Calculated properties

Crystal & Space group & Functional & Result \\
\hline
LaCo6Ge4 & P-6m2, #187 & r2SCAN & energy of formation -0.20 eV/atom \\
La2CrCo3P4 & P-4m2, #115 & PBEsol & net moment 0.23 μB/atom \\